Calculated properties

Within r2SCAN meta-GGA, CdP2 in P21/c is found to have an average volume of cadmium atoms by Bader partitioning of 22.8 Å3 and an average volume of phosphorus atoms by Bader partitioning of 23.8 Å3.

Within GGA-PBEsol, CaInI3 in Cmcm is found to have a calculated Eg of 2.6 eV.